Simulation summary

When Ge$_2$HfSe$_2$Te$_2$ (space group C2/m, No. 12) is calculated with rev-vdW-DF2, the unit cell volume (Z = 2) is 395.4 Å³.
We ran MACE-MPA-0 (machine-learned potential) on GaAlO$_3$ (gallium aluminum oxide) (space group Pmn2$_1$, No. 31) and found that its conventional cell volume is 149.1 Å³ and its number of formula units Z is 2.
We ran r2SCAN+rVV10 on Cs$_3$KCdCl$_6$ (cesium potassium cadmium chloride) (space group R-3c, No. 167) and found that its unit-cell volume (hexagonal axes, Z = 6) is 2206 Å³ and its volume per atom is 33.42 Å³.
We ran SevenNet-0 (machine-learned potential) on MgCrCo$_2$B$_4$ (magnesium chromium cobalt boride) (space group Pmmm, No. 47) and found that its unit cell volume (8 atoms) is 70.06 Å³.
When Mo$_2$Cu intermetallic (space group Fm-3m, No. 225) is calculated with PBE, the unit cell volume is 195.9 Å³ and the number of atoms in the cell is 12.
We ran vdW-DF2 on SrZrN$_2$ (strontium zirconium nitride) (space group R-3m, No. 166) and found that its unit cell volume (hexagonal axes) is 185.9 Å³ and its number of formula units Z is 3.
We ran rev-vdW-DF2 on SnS (tin sulfide) (space group P3m1, No. 156) (remark: doubtful: it relaxed to a cell whose proportions differ from the given one's by over 8%) and found that its unit cell volume is 54.38 Å³ and its number of atoms in the cell is 2.
We ran r2SCAN+U on Tl$_7$Mn$_2$F$_{11}$ (thallium manganese fluoride) (space group C2/m, No. 12) and found that its cell volume is 738.4 Å³ and its number of formula units Z is 2.
When WMo$_3$S$_8$ (tungsten molybdenum sulfide) (space group Imm2, No. 44) is calculated with LDA, the unit cell volume is 406.6 Å³ and the number of formula units Z is 2.
When MoCo2Pt (space group I4/mmm) is calculated with PBEsol, the unit cell volume is 100.0 Å³, the number of formula units Z is 2 and the volume per atom is 12.50 Å³.
We ran r2SCAN+U on ferberite (FeWO4) (space group P2/c) and found that its volume of the conventional unit cell is 135.2 Å³ and its number of atoms in the cell is 12.
We ran PBE on Sc$_2$AlBiO$_6$ (scandium aluminum bismuth oxide) (space group R3, No. 146) and found that its conventional cell volume (hexagonal axes) is 356.3 Å³ and its number of formula units Z is 3.
When TiNb7N8 (space group Cmmm) is calculated with WC, the unit-cell volume (32 atoms) is 336.7 Å³.
We ran MACE-MPA-0 (machine-learned potential) on Cd$_3$BaO$_4$ (cadmium barium oxide) (space group Cmmm, No. 65) and found that its unit-cell volume is 247.8 Å³ and its number of formula units Z is 2.
We ran GFN1-xTB (tight binding) on β-tin Si (space group I4$_1$/amd, No. 141) and found that its unit cell volume is 67.31 Å³, its number of atoms in the cell is 4 and its volume per atom is 16.83 Å³.
We ran SevenNet-0 (machine-learned potential) on PtSb$_2$ (platinum antimonide) (space group P-3m1, No. 164) (remark: doubtful: it relaxed to a cell whose proportions differ from the given one's by over 8%) and found that its conventional cell volume is 76.23 Å³ and its number of atoms in the cell is 3.
When CsFeCrTe$_2$ (cesium iron chromium telluride) (space group I-4m2, No. 119) is calculated with r2SCAN+rVV10, the cell volume is 297.1 Å³ and the number of atoms in the cell is 10.
When Ga$_2$TiO$_5$ (gallium titanium oxide) (space group Cmcm, No. 63) is calculated with PBE, the conventional cell volume (32 atoms) is 368.6 Å³.
When Ca$_6$RuTe$_2$ (calcium ruthenium telluride) (space group P-62m, No. 189) is calculated with r2SCAN+rVV10, the volume of the unit cell (9 atoms) is 264.9 Å³.
We ran GFN1-xTB (tight binding) on SiGe (space group R3m, No. 160) and found that its volume of the conventional unit cell (hexagonal axes) is 694.4 Å³ and its number of formula units Z is 15.
When Ga$_2$Al$_2$N$_3$As (space group Pm, No. 6) is calculated with PET-MAD-S 1.6 (machine-learned potential), the cell volume is 105.4 Å³ and the number of atoms in the cell is 8.
We ran LDA on NiCl2 (space group Fm-3m) and found that its conventional cell volume (12 atoms) is 203.1 Å³.
We ran HSE06+D3 on IrV$_2$O$_7$ (iridium vanadium oxide) (space group C2/c, No. 15) and found that its unit cell volume is 400.8 Å³ and its number of atoms in the cell is 40.
When YAlSi (yttrium aluminum silicide) (space group P-62m, No. 189) is calculated with SG4, the unit cell volume (Z = 3) is 170.7 Å³.